Computed values

Formula & Symmetry & Case & Method & ZPL for capture of a valence-band hole (initial charge state -1) [eV] & d_FC (hole capture, initial charge state -1) [eV] & PL band maximum ħω_max for radiative capture of a VBM hole in charge state -1 [eV] & Free-to-bound emission linewidth at room temperature (hole capture in charge state -1) [eV] \\
\hline
ordered Cd0.5Zn0.5Te & R3m, rhombohedral & tellurium-on-cadmium antisite defect (Te_{Cd}) & r2SCAN+rVV10 with HSE06 band edges & 1.11 & 0.66 & 0.45 & 0.44 \\